Computed values

Compound, Space group, System, Method, Remark, Result
monoclinic ZrO2, -, Cl incorporated on the O sublattice adjacent to C incorporated on the O sublattice, r2SCAN, the host may rearrange around C_O–Cl_O(+7); C_O–Cl_O(+7) may not be converged; a level of C_O–Cl_O may be missing, metastable ε(6+/7+) − Ev 2.04 eV
beta-Ga2O3, C2/m, Zn incorporated on the Ga sublattice adjacent to N incorporated on the O sublattice, r2SCAN, the host may rearrange around N_O–Zn_Ga(+4), metastable ε(4+/5+) − Ev -0.91 eV